DFT results

compound	space group	system	theory	remark	result
Sc2O(TeO3)2	C2/c	-	r²SCAN	-	hole effective mass along the a axis 5.9 m_0; hole mass along the b-axis 6.5 m_0; effective mass of holes along c* 22 m_0
wurtzite AlN	P63mc	B on Al's site next to a vacancy of Al	PBE0	B_Al–v_Al can rearrange into a lower defect; v_Al can rearrange into a lower defect	E_bind ((B_Al-V_Al)^{•} formed from B_Al^{×} + V_Al^{•}, positive means attraction) 0.59 eV; E_bind ((B_Al-V_Al)^{×} formed from B_Al^{×} + V_Al^{×}, positive means attraction) 0.52 eV; E_bind ((B_Al-V_Al)′ formed from B_Al^{×} + V_Al′, positive means attraction) 0.54 eV; E_bind ((B_Al-V_Al)′′ formed from B_Al^{×} + V_Al′′, positive means attraction) 0.45 eV; E_bind ((B_Al-V_Al)′′′ formed from B_Al^{×} + V_Al′′′, positive means attraction) 0.31 eV